Simulation summary

Crystal	Space group	System	Method	Result
Pd₃In	No. 221	-1% uniaxial strain along [001]	hybrid DFT (HSE06)	lowest zone-center optical phonon frequency (negative if imaginary) 115.1 cm^-1
FeCo₂Ga	No. 225	+0.75% uniaxial strain along [111]	DFT (r2SCAN)	lowest zone-center optical phonon frequency (negative if imaginary) 219.7 cm^-1
ordered Ga₀.₄Al₀.₆P₀.₈As₀.₂	No. 44	at 8 GPa	GFN1-xTB (tight binding)	lowest zone-center optical phonon frequency (negative if imaginary) 52.79 cm^-1
SrAg₅	No. 216	-	hybrid DFT (HSE06)	lowest zone-center optical phonon frequency (negative if imaginary) 48.10 cm^-1
KNaLiCu₃P₂	No. 160	-	DFT-PBEsol	lowest zone-center optical phonon frequency (negative if imaginary) 95.49 cm^-1; photon energy at which the absorption coefficient reaches 10 μm⁻¹ 1.129 eV; optical constant n at 589 nm 3.357; optical constant n at 193 nm 1.304; k (193 nm) 1.658
ScZrP2	R-3m	-	DFT-PBEsol	lowest zone-center optical phonon frequency (negative if imaginary) 181.1 cm^-1; phonon contribution to the basal-plane electrical resistivity at 300 K 17.75 uOhm cm; phonon contribution to the c-axis resistivity at 300 K 18.78 uOhm cm; total EPC strength λ 0.367; mean free path le of conduction electrons at 300 K 7.291 nm
Cd₄Hg₂S₄TeSe	No. 1	+4.5% biaxial strain in the (001) plane, other dimensions held	Stillinger-Weber (force field)	lowest zone-center optical phonon frequency (negative if imaginary) 61.51 cm^-1
BiSbSTeSe	No. 8	+2% biaxial strain in the (100) plane	PET-OMat-S+D3(BJ) (machine-learned potential)	lowest zone-center optical phonon frequency (negative if imaginary) 41.50 cm^-1
ordered TiS₂Br₁.₅Cl₀.₅	No. 1	-	rVV10	lowest zone-center optical phonon frequency (negative if imaginary) 75.57 cm^-1
Al₂BP₂As	No. 119	-	DFT-PBEsol	lowest zone-center optical phonon frequency (negative if imaginary) 91.73 cm^-1
PbSiN₂	No. 122	on the lattice of CaSiN2	hybrid DFT (HSE06)	lowest zone-center optical phonon frequency (negative if imaginary) -258.4 cm^-1
InGaS₃	No. 36	-3% uniaxial strain along [100]	r2SCAN+D3(BJ)	lowest zone-center optical phonon frequency (negative if imaginary) 41.68 cm^-1
LaBiAl₂O₆	No. 44	-	hybrid DFT (HSE06)	lowest zone-center optical phonon frequency (negative if imaginary) 48.90 cm^-1
Y3SbSe2	Immm	-	MACE-MPA-0 (machine-learned potential)	lowest zone-center optical phonon frequency (negative if imaginary) 54.23 cm^-1
CaTlO₆I	No. 149	-	DFT-PBEsol	lowest zone-center optical phonon frequency (negative if imaginary) 51.28 cm^-1; average ε∞ 4.037; polarization-averaged long-wavelength refractive index 2.009
SrAuSi	No. 187	-	hybrid DFT (HSE06)	lowest zone-center optical phonon frequency (negative if imaginary) 99.24 cm^-1